DFT results

[PBEsol] rhombohedral WTiC2 (space group R3m): bulk modulus = 330 GPa
[MACE-MPA-0 (machine-learned potential)] monoclinic SnAl3V4Ta4 (space group P2/m): bulk modulus = 115 GPa
[r2SCAN] tetragonal AuPdV3 (space group I4mm): bulk modulus = 155 GPa
[r2SCAN] Fe6PdPt (space group Cmmm): bulk modulus = 184 GPa
[r2SCAN] K3Ta3Si2O13 (space group P-62m): bulk modulus = 117 GPa
[r2SCAN] orthorhombic CaO3 (space group Aea2): bulk modulus = 81 GPa
[r2SCAN] hexagonal Ru3Co (space group P63/mmc): bulk modulus = 288 GPa
[r2SCAN+rVV10] rhombohedral SiP (space group R-3m): bulk modulus = 43 GPa